DFT results

| Formula | Space group | Theory | Density [g/cm³] | Energy above competing phases [meV/atom] |
|---|---|---|---|---|
| Sm2Pt2O7 | Fd-3m | r²SCAN | 9.65 | -100 |